DFT results

AgAuCuSbSe4 (space group I-4) by PBEsol → volume of the conventional unit cell (Z = 2) 399.5 Å³, volume per atom 24.97 Å³
NdMo6As2Te6 (space group R-3) by r2SCAN → volume of the conventional unit cell (hexagonal axes) 1079 Å³, number of atoms in the cell 45, volume per atom 23.97 Å³
SrIrCu (space group Imma) by r2SCAN → volume of the conventional unit cell (12 atoms) 223.4 Å³
hafnium zirconium titanium sulfide HfZrTiS6 (space group Cm) by PET-OMat-S+D3(BJ) (machine-learned potential) → volume of the conventional unit cell (Z = 2) 371.1 Å³
rhombohedral Bi2Se3 (space group R-3m) by GFN1-xTB (tight binding) → volume of the conventional unit cell (hexagonal axes, Z = 3) 385.1 Å³
cesium bismuth copper chloride Cs2BiCuCl6 (space group R-3m) by r2SCAN+rVV10 → volume of the conventional unit cell (hexagonal axes, 60 atoms) 1726 Å³
Pt2Al3 intermetallic (space group P-3m1) by HSE06+D3 → volume of the conventional unit cell (5 atoms) 76.50 Å³, volume per atom 15.30 Å³
Ga2Al2P3As (space group Cm) by PBE → volume of the conventional unit cell 344.6 Å³, number of formula units Z 2
Hf3TiC2S2 (space group P-3m1) by PBEsol → volume of the conventional unit cell 222.5 Å³, number of formula units Z 2
potassium cobalt oxide K3Co2O4 (space group C2/c) by r2SCAN+U → volume of the conventional unit cell 587.2 Å³, number of formula units Z 4, volume per atom 16.31 Å³
Yb4SiSe3 (space group P2/c) by PET-OMat-S (machine-learned potential) → volume of the conventional unit cell 367.6 Å³, number of atoms in the cell 16, volume per atom 22.98 Å³
V3In2O8 (space group P4bm) by PBE+U → volume of the conventional unit cell 464.9 Å³, number of atoms in the cell 26